{"compound": "Ga2 O7 V2", "space_group": "C2/c, no. 15", "method": "r2SCAN+U shifted to the HSE06 gap", "theoretical offset of the absorption onset above the band gap [eV]": 0.06, "direct optical absorption onset E_onset at 10 μm⁻¹ [eV]": 2.50, "coefficient of direct absorption for 589 nm light [per μm]": 0.00, "photovoltaic efficiency limit of a 0.5 μm film from direct optical transitions [%]": 12.8}
{"compound": "Ac1 F8 Hg1 Rb2", "space_group": "P-1, no. 2", "method": "r2SCAN shifted to the HSE06 gap", "theoretical offset of the absorption onset above the band gap [eV]": 0.28, "direct optical absorption onset E_onset at 10 μm⁻¹ [eV]": 3.36, "coefficient of direct absorption for 589 nm light [per μm]": 0.00, "photovoltaic efficiency limit of a 0.5 μm film from direct optical transitions [%]": 10.8}
{"compound": "VBrCl3", "space_group": "P21/m", "method": "r2SCAN+U+rVV10 shifted to the HSE06 gap", "theoretical offset of the absorption onset above the band gap [eV]": 0.96, "direct optical absorption onset E_onset at 10 μm⁻¹ [eV]": 3.57, "coefficient of direct absorption for 589 nm light [per μm]": 0.11, "photovoltaic efficiency limit of a 0.5 μm film from direct optical transitions [%]": 4.2}
{"compound": "Bi1 O2 Pa1 Sr1", "space_group": "I4mm, no. 107", "method": "r2SCAN shifted to the HSE06 gap", "theoretical offset of the absorption onset above the band gap [eV]": 0.07, "direct optical absorption onset E_onset at 10 μm⁻¹ [eV]": 0.69, "coefficient of direct absorption for 589 nm light [per μm]": 29, "photovoltaic efficiency limit of a 0.5 μm film from direct optical transitions [%]": 12.7}
{"compound": "Rb2BaO2", "space_group": "P-3m1", "method": "r2SCAN+rVV10 shifted to the HSE06 gap", "theoretical offset of the absorption onset above the band gap [eV]": 0.43, "direct optical absorption onset E_onset at 10 μm⁻¹ [eV]": 3.28, "coefficient of direct absorption for 589 nm light [per μm]": 0.00, "photovoltaic efficiency limit of a 0.5 μm film from direct optical transitions [%]": 5.2}
{"compound": "Ag2 S2 Sr1", "space_group": "P-3m1, no. 164", "method": "r2SCAN shifted to the HSE06 gap", "theoretical offset of the absorption onset above the band gap [eV]": 0.05, "direct optical absorption onset E_onset at 10 μm⁻¹ [eV]": 3.43, "coefficient of direct absorption for 589 nm light [per μm]": 3.6, "photovoltaic efficiency limit of a 0.5 μm film from direct optical transitions [%]": 24.0}
{"compound": "CeZrN2Te", "space_group": "P21/m", "method": "r2SCAN shifted to the HSE06 gap", "theoretical offset of the absorption onset above the band gap [eV]": 0.06, "direct optical absorption onset E_onset at 10 μm⁻¹ [eV]": 1.77, "coefficient of direct absorption for 589 nm light [per μm]": 19, "photovoltaic efficiency limit of a 0.5 μm film from direct optical transitions [%]": 30.8}
{"compound": "TlBiP2Se6", "space_group": "P21/c", "method": "r2SCAN shifted to the HSE06 gap with spin–orbit coupling", "theoretical offset of the absorption onset above the band gap [eV]": 0.14, "direct optical absorption onset E_onset at 10 μm⁻¹ [eV]": 1.99, "coefficient of direct absorption for 589 nm light [per μm]": 14, "photovoltaic efficiency limit of a 0.5 μm film from direct optical transitions [%]": 28.0}
{"compound": "Br2 Cl4 K2 Pu1", "space_group": "C2/m, no. 12", "method": "r2SCAN+rVV10 shifted to the HSE06 gap", "theoretical offset of the absorption onset above the band gap [eV]": 0.04, "direct optical absorption onset E_onset at 10 μm⁻¹ [eV]": 3.79, "coefficient of direct absorption for 589 nm light [per μm]": 0.00, "photovoltaic efficiency limit of a 0.5 μm film from direct optical transitions [%]": 7.5}
{"compound": "C30H8F10N4", "space_group": "P-1, no. 2", "method": "r2SCAN+rVV10 shifted to the HSE06 gap", "theoretical offset of the absorption onset above the band gap [eV]": 0.01, "direct optical absorption onset E_onset at 10 μm⁻¹ [eV]": 2.13, "photovoltaic efficiency limit of a 0.5 μm film from direct optical transitions [%]": 26.6}
{"compound": "UTe2I2", "space_group": "C2/m", "method": "r2SCAN+rVV10 shifted to the HSE06 gap", "theoretical offset of the absorption onset above the band gap [eV]": 0.08, "direct optical absorption onset E_onset at 10 μm⁻¹ [eV]": 1.87, "coefficient of direct absorption for 589 nm light [per μm]": 4.4, "photovoltaic efficiency limit of a 0.5 μm film from direct optical transitions [%]": 29.0}
{"compound": "Cs1 F6 K2 U1", "space_group": "R3, no. 146", "method": "r2SCAN+U shifted to the HSE06 gap", "theoretical offset of the absorption onset above the band gap [eV]": 1.59, "direct optical absorption onset E_onset at 10 μm⁻¹ [eV]": 3.81, "coefficient of direct absorption for 589 nm light [per μm]": 0.35, "photovoltaic efficiency limit of a 0.5 μm film from direct optical transitions [%]": 8.3}
{"compound": "Cs1 F6 Li1 Mo1", "space_group": "C2, no. 5", "method": "r2SCAN+U shifted to the HSE06 gap", "theoretical offset of the absorption onset above the band gap [eV]": 2.97, "direct optical absorption onset E_onset at 10 μm⁻¹ [eV]": 6.13, "coefficient of direct absorption for 589 nm light [per μm]": 0.00, "photovoltaic efficiency limit of a 0.5 μm film from direct optical transitions [%]": 1.1}
{"compound": "Al2 Ca1 Te4", "space_group": "Cccm, no. 66", "method": "r2SCAN+rVV10 shifted to the HSE06 gap", "theoretical offset of the absorption onset above the band gap [eV]": 0.98, "direct optical absorption onset E_onset at 10 μm⁻¹ [eV]": 3.36, "coefficient of direct absorption for 589 nm light [per μm]": 0.00, "photovoltaic efficiency limit of a 0.5 μm film from direct optical transitions [%]": 3.0}
{"compound": "RaNiAtO6", "space_group": "C2", "method": "r2SCAN+U shifted to the HSE06 gap", "theoretical offset of the absorption onset above the band gap [eV]": 0.01, "direct optical absorption onset E_onset at 10 μm⁻¹ [eV]": 3.13, "coefficient of direct absorption for 589 nm light [per μm]": 0.00, "photovoltaic efficiency limit of a 0.5 μm film from direct optical transitions [%]": 17.6}
{"compound": "Cu1 In1 O3 S1 Sr2", "space_group": "P4/nmm, no. 129", "method": "r2SCAN shifted to the HSE06 gap", "theoretical offset of the absorption onset above the band gap [eV]": 0.12, "direct optical absorption onset E_onset at 10 μm⁻¹ [eV]": 3.86, "coefficient of direct absorption for 589 nm light [per μm]": 0.88, "photovoltaic efficiency limit of a 0.5 μm film from direct optical transitions [%]": 17.6}
{"compound": "Fr2 O4 Pu1", "space_group": "I4/mmm, no. 139", "method": "r2SCAN shifted to the HSE06 gap", "theoretical offset of the absorption onset above the band gap [eV]": 0.31, "direct optical absorption onset E_onset at 10 μm⁻¹ [eV]": 3.32, "coefficient of direct absorption for 589 nm light [per μm]": 0.00, "photovoltaic efficiency limit of a 0.5 μm film from direct optical transitions [%]": 6.5}
{"compound": "GaBr (gallium monobromide)", "space_group": "C2/m, no. 12", "method": "r2SCAN+rVV10 shifted to the HSE06 gap", "theoretical offset of the absorption onset above the band gap [eV]": 0.30, "direct optical absorption onset E_onset at 10 μm⁻¹ [eV]": 1.49, "photovoltaic efficiency limit of a 0.5 μm film from direct optical transitions [%]": 24.1}
{"compound": "Au1 Ca1 S3 Y1", "space_group": "Cmcm, no. 63", "method": "r2SCAN shifted to the HSE06 gap", "theoretical offset of the absorption onset above the band gap [eV]": 0.17, "direct optical absorption onset E_onset at 10 μm⁻¹ [eV]": 3.40, "coefficient of direct absorption for 589 nm light [per μm]": 0.00, "photovoltaic efficiency limit of a 0.5 μm film from direct optical transitions [%]": 10.9}
{"compound": "Cr1 S3 Th1", "space_group": "Pnma, no. 62", "method": "r2SCAN shifted to the HSE06 gap", "theoretical offset of the absorption onset above the band gap [eV]": 0.29, "direct optical absorption onset E_onset at 10 μm⁻¹ [eV]": 2.48, "coefficient of direct absorption for 589 nm light [per μm]": 0.00, "photovoltaic efficiency limit of a 0.5 μm film from direct optical transitions [%]": 14.8}
{"compound": "Cs1 Cu3 Na2 P2", "space_group": "R-3m, no. 166", "method": "r2SCAN shifted to the HSE06 gap", "theoretical offset of the absorption onset above the band gap [eV]": 0.01, "direct optical absorption onset E_onset at 10 μm⁻¹ [eV]": 2.00, "photovoltaic efficiency limit of a 0.5 μm film from direct optical transitions [%]": 32.7}
{"compound": "Au1 K1 Te1", "space_group": "Pmma, no. 51", "method": "r2SCAN+rVV10 shifted to the HSE06 gap", "theoretical offset of the absorption onset above the band gap [eV]": 0.51, "direct optical absorption onset E_onset at 10 μm⁻¹ [eV]": 1.90, "photovoltaic efficiency limit of a 0.5 μm film from direct optical transitions [%]": 18.1}
{"compound": "TlMnGe2Cl8", "space_group": "P-1", "method": "r2SCAN+U+rVV10 shifted to the HSE06 gap", "theoretical offset of the absorption onset above the band gap [eV]": 0.05, "direct optical absorption onset E_onset at 10 μm⁻¹ [eV]": 4.11, "coefficient of direct absorption for 589 nm light [per μm]": 2.2, "photovoltaic efficiency limit of a 0.5 μm film from direct optical transitions [%]": 23.9}
{"compound": "Bi2 Pd4 Sb2 Zr3", "space_group": "I-42m, no. 121", "method": "r2SCAN shifted to the HSE06 gap", "theoretical offset of the absorption onset above the band gap [eV]": 0.48, "direct optical absorption onset E_onset at 10 μm⁻¹ [eV]": 1.56, "coefficient of direct absorption for 589 nm light [per μm]": 50, "photovoltaic efficiency limit of a 0.5 μm film from direct optical transitions [%]": 18.1}
{"compound": "Po1 Rb4 S1", "space_group": "R-3m, no. 166", "method": "r2SCAN+rVV10 shifted to the HSE06 gap", "theoretical offset of the absorption onset above the band gap [eV]": 0.15, "direct optical absorption onset E_onset at 10 μm⁻¹ [eV]": 3.28, "coefficient of direct absorption for 589 nm light [per μm]": 0.00, "photovoltaic efficiency limit of a 0.5 μm film from direct optical transitions [%]": 13.8}
{"compound": "Cd2Ge2As3P", "space_group": "C2", "method": "r2SCAN+rVV10 shifted to the HSE06 gap", "theoretical offset of the absorption onset above the band gap [eV]": 0.23, "direct optical absorption onset E_onset at 10 μm⁻¹ [eV]": 2.05, "coefficient of direct absorption for 589 nm light [per μm]": 14, "photovoltaic efficiency limit of a 0.5 μm film from direct optical transitions [%]": 23.1}
{"compound": "BiCuMo2O8", "space_group": "P1", "method": "r2SCAN shifted to the HSE06 gap with spin–orbit coupling", "theoretical offset of the absorption onset above the band gap [eV]": 0.13, "direct optical absorption onset E_onset at 10 μm⁻¹ [eV]": 2.05, "coefficient of direct absorption for 589 nm light [per μm]": 13, "photovoltaic efficiency limit of a 0.5 μm film from direct optical transitions [%]": 24.4}
{"compound": "PbPuCl6", "space_group": "R-3", "method": "r2SCAN+rVV10 shifted to the HSE06 gap", "theoretical offset of the absorption onset above the band gap [eV]": 0.24, "direct optical absorption onset E_onset at 10 μm⁻¹ [eV]": 3.58, "coefficient of direct absorption for 589 nm light [per μm]": 0.00, "photovoltaic efficiency limit of a 0.5 μm film from direct optical transitions [%]": 14.0}
{"compound": "Br1 La1 O4 Tc1", "space_group": "C2/m, no. 12", "method": "r2SCAN shifted to the HSE06 gap", "theoretical offset of the absorption onset above the band gap [eV]": 0.07, "direct optical absorption onset E_onset at 10 μm⁻¹ [eV]": 3.68, "coefficient of direct absorption for 589 nm light [per μm]": 0.43, "photovoltaic efficiency limit of a 0.5 μm film from direct optical transitions [%]": 13.2}
{"compound": "LiTl3Te2S6", "space_group": "C2/m", "method": "r2SCAN shifted to the HSE06 gap", "theoretical offset of the absorption onset above the band gap [eV]": 0.32, "direct optical absorption onset E_onset at 10 μm⁻¹ [eV]": 1.44, "coefficient of direct absorption for 589 nm light [per μm]": 36, "photovoltaic efficiency limit of a 0.5 μm film from direct optical transitions [%]": 16.4}
{"compound": "O8 Ru1 Sr4 Ti1", "space_group": "Cmmm, no. 65", "method": "r2SCAN shifted to the HSE06 gap", "theoretical offset of the absorption onset above the band gap [eV]": 1.43, "direct optical absorption onset E_onset at 10 μm⁻¹ [eV]": 3.67, "coefficient of direct absorption for 589 nm light [per μm]": 0.012, "photovoltaic efficiency limit of a 0.5 μm film from direct optical transitions [%]": 3.0}
{"compound": "Cu1 S3 Sc1 Sn1", "space_group": "P2_1/m, no. 11", "method": "r2SCAN shifted to the HSE06 gap", "theoretical offset of the absorption onset above the band gap [eV]": 0.46, "direct optical absorption onset E_onset at 10 μm⁻¹ [eV]": 2.65, "coefficient of direct absorption for 589 nm light [per μm]": 0.45, "photovoltaic efficiency limit of a 0.5 μm film from direct optical transitions [%]": 15.6}